[revPBE+D3] monazite cerium orthophosphate: cell volume V = 302.9 Å³, number of atoms in the cell = 24
[PET-MAD-S 1.6 (machine-learned potential)] AgSn5Sb4 (space group I4/mmm): cell volume V = 555.0 Å³, number of atoms in the cell = 20
[DFT (r2SCAN)] ScIn3S6 (space group I4_1/amd): cell volume V (80 atoms) = 1898 Å³
[MACE-MPA-0 (machine-learned potential)] HfTiO4 (space group I-4m2): cell volume V = 156.2 Å³, number of atoms in the cell = 12